Calculated properties

Within r²SCAN+U, calcium tantalum molybdenum oxide (Ca2TaMoO6) [#12] is found to have an electron effective mass perpendicular to the bc plane of 0.65 m_0, an electron effective mass along b of 1.1 m_0 and a m_e* along c of 1.1 m_0.
K2NaCdBr5 [Cmc21] was studied in r²SCAN+rVV10, where its electron effective mass along the a axis equals 0.34 m_0, its m_e* along c equals 0.40 m_0 and its electron effective mass along b equals 0.61 m_0.